At the r2SCAN level, Mg$_5$Ge$_2$Bi$_2$ (#64) shows a unit cell volume of 821.5 Å³ and a number of formula units Z of 4.
At the SevenNet-l3i5 (machine-learned potential) level, ZnSe (P63/mmc) shows a unit cell volume of 77.56 Å³ and a number of atoms in the cell of 4.
According to LDA, ordered In$_{0.75}$Ga$_{0.25}$Te$_{0.5}$Se$_{0.25}$S$_{0.25}$ (#8) has a unit cell volume (16 atoms) of 480.9 Å³.
At the PBEsol level, Sc3Ru2Cu (P4/mmm) shows a unit cell volume of 97.05 Å³ and a number of atoms in the cell of 6.
According to r2SCAN+rVV10, alpha-iodic acid has a unit cell volume (20 atoms) of 239.0 Å³ and a volume per atom of 11.95 Å³.
According to r2SCAN, Ni$_6$AuAg$_3$In$_2$ (#156) has a unit cell volume of 189.0 Å³ and a number of formula units Z of 1.
According to PW91, PbGe (#186) has a unit cell volume of 134.6 Å³ and a number of formula units Z of 2.
According to r2SCAN, Ti$_4$MoC$_4$ (#87) has a unit cell volume of 200.9 Å³ and a number of formula units Z of 2.